Computed values

* Li4CaB10O16(OH)4 [Pnc2]: r2SCAN Bader volume averaged over Li sites 3.1 Å³, Bader volume averaged over Ca sites 12.3 Å³, Bader volume averaged over H sites 3.2 Å³, Bader volume averaged over B sites 1.3 Å³, Bader volume averaged over O sites 14.4 Å³
* Pt4RuIrSc6 [C2/m, #12]: r2SCAN atomic volume 17.2 Å^3/atom
* PdRb2SSe [Imm2, #44]: r2SCAN lowest zone-center optical phonon frequency (negative if imaginary) 55.70 cm^-1, ε_∞ (isotropic average) 5.381, n_∞ (orientational average) 2.320
* ScAsTe [Pnma, #62]: HSE06 calculated band gap 0.51 eV
* PbMnO4B [Pnma, #62], at 300 K: r2SCAN+U κ_lat (a axis) 1.8 W/(m K), lattice thermal conductivity along the b axis 3.4 W/(m K), κ_L along c 2.7 W/(m K)
* Ca2Ir4ZnSi3 [P-4m2]: N12-SX calculated band gap 0.00 eV
* ZrBaAs2 [R3m, #160]: r2SCAN+rVV10 DOS at the Fermi level 0.17 per eV per atom
* Cs3GeTe3 [C2/c, #15]: r2SCAN lattice thermal conductivity κ_a at 300 K from r2SCAN BTE calculations 0.28 W/(m K), b-axis κ_l at T = 300 K obtained by solving the BTE with the r²SCAN functional 0.17 W/(m K), r2SCAN BTE lattice thermal conductivity along c at 300 K 0.22 W/(m K), phonon mean free path at 50% cumulative lattice thermal conductivity at 300 K (BTE, r2SCAN) 4.7 nm, average lattice thermal conductivity κ_L at 300 K without isotope scattering (Boltzmann transport equation, r2SCAN) 0.22 W/(m K), four-phonon (4ph) share of scattering among the phonons responsible for heat transport at 300 K from the Peierls–Boltzmann equation in r2SCAN 14.4 %
* GaTa2C [R3m, #160]: PBEsol θ_D^el 425.9 K
* SmAu2Si2 [I4/mmm]: r2SCAN critical temperature T_c (Coulomb pseudopotential μ* = 0.10, 4f moments excluded) 0.25 K, critical temperature T_c (Coulomb pseudopotential μ* = 0.16, 4f moments excluded) 0.00 K
* C24H18BrCo2KO8 [P-1, #2]: r2SCAN+rVV10 absolute value of the nuclear quadrupole coupling constant of cobalt 154 MHz, highest pure quadrupole resonance frequency of cobalt 33.0 MHz, EFG V_zz (Br) 3.04 ×10²¹ V/m², η_Q(Br) 0.98, absolute value of the nuclear quadrupole coupling constant of bromine 22.7 MHz, highest pure quadrupole resonance frequency of bromine 13.0 MHz
* Nb2Ru3Ge2 [R3m], at 300 K: r2SCAN κ_lat (a axis) 14 W/(m K), lattice thermal conductivity along the b axis 14 W/(m K), κ_L along c 12 W/(m K)
* ErH2 on AlN(0001): r2SCAN with HSE06 band edges (remark: this method failed its lab check; 4f levels left out) n-SBH 1.11 eV, p-SBH 4.50 eV
* InRu5Zr2B2 [P4/mbm, #127]: r2SCAN atomic volume 14.0 Å^3/atom
* Zr2NdLaO7 [Imma, #74]: r2SCAN mean Bader charge on lanthanum atoms 2.17 e, mean Bader charge on neodymium atoms 2.24 e, mean Bader charge on zirconium atoms 2.69 e, mean Bader charge on oxygen atoms -1.40 e
* Zn3MgCdSTe4 [Cm, #8]: HSE06 highest Γ-point phonon frequency of the simulation cell 297.5 cm^-1, energy of mixing ΔE_mix (reference states: CdZn4STe4 and CdMg4STe4, both in space group Imm2) 12.82 meV per atom
* Ba2V2O7 [P-1], neutral V vacancy, site 2i at 0.23 0.4 0.6, V-rich: r2SCAN E_f (unrelaxed) 16.77 eV, change in total magnetization 1 μ_B
* Al3RbGeSb2 [C2/c, #15]: HSE06 net spin moment 0.00 μ_B/atom
* PdPt2Al2 [P4/mbm]: r2SCAN EFG V_zz (Pd) -5.12 ×10²¹ V/m², η_Q(Pd) 0.00, absolute value of the nuclear quadrupole coupling constant of palladium 81.8 MHz, highest pure quadrupole resonance frequency of palladium 24.5 MHz, EFG V_zz (Al) -1.71 ×10²¹ V/m², η_Q(Al) 0.06
* Bi4O2(SO4)S3 [P1]: r2SCAN+rVV10 net spin moment 0.00 μ_B/atom
* PtNaRbH2 [R3m, #160]: EV93 ε_∞ (isotropic average) 3.558, n_∞ (orientational average) 1.886, birefringence (n_e − n_o) -0.278
* Pd6Al2B [Fm-3m]: r2SCAN mean Bader charge on palladium atoms -0.57 e, mean Bader charge on aluminum atoms 1.51 e, mean Bader charge on boron atoms 0.40 e
* amorphous Zr0.6Ta0.23Ge0.17O2.12: r2SCAN+rVV10 (remark: a learned potential made the glass) dens. 5.909 g cm⁻³, modulus of elasticity 115.410 GPa, average cation CN 5.968, mean bond length 2.057 Å, formation energy per atom -3.177 eV/atom
* SnPb2S2Te [P3m1, #156]: PET-MAD-S 1.6 (machine-learned potential) E_form -0.54 eV/atom
* MgPdF4 [Cmmm]: r2SCAN magnetic transition temperature from mean-field theory (MFT) 44 K, Weiss constant θ 2.6 K
* wurtz-kesterite copper zinc silicon sulfide: HSE06 distance from sulfur to the closest atom in its first coordination shell 2.134 Å, maximum first-shell S–neighbour separation r_max 2.376 Å
* AlMg3Sr4 [P4/mmm, #123]: r2SCAN CIELAB lightness L* 82, CIE a* -5, CIELAB b* (+ yellow, − blue) 2, CIELAB chroma C* 5
* OsSi7O16 [P1]: r2SCAN E_form -2.62 eV/atom
* ZnKB3O6 [P-1, #2]: r2SCAN high-frequency relative permittivity 2.47, ionic dielectric constant ε_ion 2.81, index of refraction 1.57, birefringence 0.122, sub-bandgap reflectance 0.049, electronic dipole polarizability 10.6 Å³ per formula unit
* Cu2BaF8 [I-4, #82]: HSE06 calculated smallest direct gap 4.05 eV, calculated E_gap with SO coupling 4.01 eV
* Cu5Pd [Amm2, #38]: r2SCAN average imaginary part of the interband relative permittivity (800–2500 nm) 23
* TeOF2 [P21, #4], electrons: r2SCAN + SOC S at carrier concentration 1e+18 cm⁻³ and T = 900 K -743 μV K⁻¹, S at carrier concentration 1e+19 cm⁻³ and T = 900 K -545 μV K⁻¹, S at carrier concentration 1e+20 cm⁻³ and T = 900 K -348 μV K⁻¹, S at carrier concentration 1e+21 cm⁻³ and T = 900 K -161 μV K⁻¹